Simulation summary

Task: estimate the DFT (r2SCAN) result for Ba2 O6 Pb1 Te1 in C2/m.
Answer: field gradient Vzz (Te) -0.38 ×10²¹ V/m² and field gradient's asymmetry (Te) 0.39

Q: What does DFT (r2SCAN) give for the 99Ru Mössbauer spectrum of Li3MnRuO6 in C2?
A: The isomer shift against Ru metal (Ru) is 0.06 mm/s, the quadrupole coupling (Ru) is 0.26 mm/s, the field gradient Vzz (Ru) is 3.39 ×10²¹ V/m² and the field gradient's asymmetry (Ru) is 0.39.

Task: estimate the DFT (r2SCAN) result for intermetallic Sr4PtCu3 in Pmm2.
Answer: permittivity at 633 nm (ε1) -5.0 and permittivity at 633 nm (ε2) 13

Q: What does a learned potential, on a structure that the potential relaxed and DFT didn't give for Y4N2Te3 in Pnma?
A: The volume by a learned potential, on a structure that it relaxed and DFT didn't is 24.74 Å³ per atom, the formation energy by a learned potential, on a structure that it relaxed and DFT didn't is -1.759 eV per atom and the energy above rivals by a learned potential, on a structure that it relaxed and DFT didn't is 28 meV per atom.

Q: What does HSE06 + spin-orbit coupling give for a CdSe/Zn0.5625Cd0.25Mg0.1875Se0.8125Te0.1875 heterostructure, strained to Zn0.125Cd0.875Se (001)?
A: The electron barrier from the first layer into the second is 0.626 eV, the hole barrier from the first layer into the second is -0.191 eV, the calculated first layer's gap is 1.37 eV and the calculated second layer's gap is 1.81 eV.

Q: What does DFT (r2SCAN) give for titanium zirconium bismuth antimonide (Ti4Zr4BiSb3) in Amm2?
A: The energy of formation is -0.46 eV per atom.

Q: What does DFT (r2SCAN) give for intermetallic InSn in P2_1/m?
A: The width of hyperbolic range is 0.00 eV and the mean interband ε2 from 800 to 2500 nm is 53.

Q: What does r2SCAN+rVV10 give for BaSrGa in I4mm?
A: The layer strain when freed is -1.0 %, the layer spacing in the crystal is 7.35 Å and the shortest contact between layers is 4.62 Å.

Task: estimate the r2SCAN with HSE06 band edges result for a WGe2 contact to 3C-SiC(110) (remark: this method failed its lab check).
Answer: electron barrier 0.50 eV and hole barrier 1.72 eV

Task: estimate the DFT (r2SCAN) result for chalcopyrite-type LiPN2.
Answer: energy of formation -0.96 eV per atom

Task: estimate the DFT (r2SCAN) result for intermetallic CaPdIn5 in P4/mmm.
Answer: reflectance (450 nm) 65 %, reflectance (550 nm) 75 %, reflectance (633 nm) 74 % and reflectance (650 nm) 74 %

Task: estimate the DFT (r2SCAN) result for CsRbLi4BiSb in Pmm2.
Answer: energy of mixing from CsRbLi4Sb2 and CsRbLi4Bi2 in the Pmm2 structure 0.232 meV/atom